First-principles data

formula; symmetry; functional; remark; Debye mean of the sound speeds [km/s]; highest sound speed in any direction [km/s]; lowest sound speed in any direction [km/s]; acoustic impedance of a polycrystal [MRayl]; least lattice thermal conductivity at 300 K by Cahill's model [W/(m K)]
NaLaAu2Ge2; No. 164; PBE; metallic, and in good metals electrons carry most of the heat; 2.11; 4.00; 1.64; 31.0; 0.50
CuMnSeI; No. 156; r2SCAN+rVV10; -; 1.53; 3.40; 1.04; 14.6; 0.35
W2ReOs4BeB2; No. 127; r2SCAN; metallic, and in good metals electrons carry most of the heat; 3.53; 5.81; 2.79; 105.1; 1.10
LaIrS3; Cmcm; r2SCAN; -; 3.08; 5.75; 2.36; 37.4; 0.75
FeAl3O6; No. 146; r2SCAN+U; -; 6.29; 10.40; 5.11; 43.2; 1.72
NaZnAs; No. 129; r2SCAN+rVV10; -; 2.65; 4.88; 1.86; 19.2; 0.65